First-principles data

Ca2SeBr2 [P-3m1] | AFQMC on cohesion (with the RPA's size correction) | cohesive energy from auxiliary-field quantum Monte Carlo 4.14 eV atom⁻¹ | proportion of the cohesion energy arising from correlation effects 25 %